{"compound": "Cu2LaO2S2Y", "space_group": "P4mm", "method": "r2SCAN meta-GGA", "static dielectric constant κ": 21.1}
{"compound": "AlCu2OSe3Tl", "space_group": "P1", "method": "GGA-PBEsol", "wavenumber of the lowest-lying optical phonon at the Brillouin zone centre (negative if imaginary) [cm⁻¹]": 44.50}
{"compound": "Y2WO6", "space_group": "P212121", "method": "r2SCAN meta-GGA", "remark": "signs depend on the cell's orientation", "ionic Pockels tensor component r52^ion [pm/V]": 0.18, "ionic Pockels tensor component r41^ion [pm/V]": 0.10, "ionic Pockels tensor component r63^ion [pm/V]": 0.08}
{"compound": "PbCoF4", "space_group": "I41/a", "method": "r2SCAN+U", "in-plane (ab) hole effective mass [m0]": 2.4, "c-axis hole effective mass [m0]": 8.6}